Calculated properties

Task: estimate the r2SCAN result for LaPd2In3 (P6/mmm).
Answer: cell volume V (6 atoms) 132.9 Å³

Task: estimate the PBE result for orthorhombic CeRh$_{2}$Al$_{5}$ (Immm, No. 71).
Answer: unit cell volume (Z = 2) 288.5 Å³

Task: estimate the LDA result for rhombohedral CdSbSe$_{3}$ (R-3, No. 148).
Answer: volume of the unit cell (hexagonal axes) 790.8 Å³ and number of atoms in the cell 30

Q: What does r2SCAN give for trigonal Li$_{4}$O (P-3m1, No. 164)?
A: The conventional cell volume is 1078 Å³ and the number of atoms in the cell is 80.

Q: What does HSE06+D3(BJ) give for monoclinic Ga$_{2}$IBr$_{3}$ (Cm, No. 8)?
A: The volume of the conventional unit cell is 403.6 Å³ and the number of formula units Z is 2.

Q: What does r²SCAN+rVV10 give for orthorhombic SrSc$_{2}$Te$_{4}$ (Pnma, No. 62)?
A: The cell volume (Z = 4) is 861.0 Å³ and the volume per atom is 30.75 Å³.

Task: estimate the r²SCAN+U result for tetragonal ordered Rb$_{0.5}$K$_{1.5}$MnF$_{6}$ (P-4m2, No. 115).
Answer: unit cell volume 277.7 Å³, number of atoms in the cell 18 and volume per atom 15.43 Å³

Task: estimate the r2SCAN result for orthorhombic ordered Sr$_{0.5}$Ca$_{0.5}$PbO$_{3}$ (Pmn2$_{1}$, No. 31).
Answer: unit cell volume (20 atoms) 284.8 Å³